| Formula | Symmetry | Theory | Result |
|---|---|---|---|
| monoclinic RhLi2Ga | #11 | r²SCAN | theoretical band gap 0.00 eV |
| Ca5AgIn4 | P4/mmm | r²SCAN | permittivity at 633 nm (ε1) -8.3; permittivity at 633 nm (ε2) 9.1 |
| tetragonal Ti8PtCu3 | #123 | r²SCAN | theoretical band gap with spin-orbit coupling 0.00 eV |
| trigonal YMgInCl6 | #163 | r2SCAN+rVV10 | distance to the next valence band 0.45 eV |
| tetragonal BaSrAg2S2F2 | #99 | r²SCAN | shear modulus 28.4 GPa; Young's modulus 73.8 GPa; Poisson ratio 0.30; density 5.64 g/cm³; hydrostatic bulk modulus 60.6 GPa; universal anisotropy index 0.33 |
| BiInS | Pnma | r2SCAN+rVV10 | mean electron effective mass 0.15 electron masses |
| hexagonal Mg(BF4)3 | #176 | r2SCAN+rVV10 | states at the Fermi level per eV per atom of its element (B 2p) 0.007; states at the Fermi level per eV per atom of its element (F 2p) 0.40 |
| orthorhombic Ca4Pd3Ge | #25 | r²SCAN | field gradient Vzz (Ge) 6.55 ×10²¹ V/m²; field gradient's asymmetry (Ge) 0.60; quadrupole coupling size (Ge) 31.1 MHz; highest NQR line (Ge) 5.02 MHz |